Formula, Symmetry, measured, Theory, Remark, Formation energy [eV per atom]
Ti3Mo3C4N2, "P4mm, no. 99", -, SG4, -, -0.69
AuInTe2, "I-42d, no. 122", -, r²SCAN+D3(BJ), doubtful: it includes the strain energy of another functional's geometry, -0.27
YIrIn4, Pmma, -, r²SCAN, -, -0.45
PrNi5, "P6/mmm, no. 191", "formation enthalpy = -160.6 kJ/mol, or -0.2774 eV/atom (CaCu5 type)", r²SCAN+D4, -, -0.21
Ti4Ta2Al3C3, C2/c, -, r²SCAN, -, -0.76
Ti4NbCo, "C2/m, no. 12", -, r²SCAN, -, -0.04
Ca3Ta2O8, "C2/m, no. 12", -, r²SCAN+D3(BJ)-ATM, -, -3.22
Ba3Te2Se, "P-3m1, no. 164", -, r²SCAN+rVV10, -, -2.20
Tl2AgPbBr5, Cmc21, -, r²SCAN+rVV10, -, -0.87
Ca4InGe, "C2/c, no. 15", -, r²SCAN, -, -0.53
Pd9PtIn2, "P4/mmm, no. 123", -, r²SCAN, -, -0.33
W2RuPt, P4/mmm, -, HSE06, -, -0.19